| Compound | Space group | Method | Mean nearest-neighbour (NN) distance of sulfur for a coordination number of 6 [Å] | Mean nearest-neighbour (NN) distance of selenium for a coordination number of 6 [Å] |
|---|---|---|---|---|
| ordered PbSnSe0.5S0.5Te | #6 | hybrid DFT (HSE06) | 3.040 | 3.052 |